First-principles data

Within r²SCAN+U, the oxygen 1s core state in jacobsite (Mn ferrite) is found to have a BE relative to the VBM of 529.11 eV. The silicon 2p3/2 core state in wurtzite-stannite Cu2CdSiS4 was studied in HSE06, where its BE relative to the VBM equals 100.56 eV. Within HSE06, the barium 3d5/2 core state in BaGd2O4 (Pnma, no. 62) is found to have a BE relative to the VBM of 773.22 eV. The nickel 2p3/2 core state in low-temperature orthorhombic La2NiO4 was studied in HSE06, where its BE relative to the VBM equals 851.22 eV.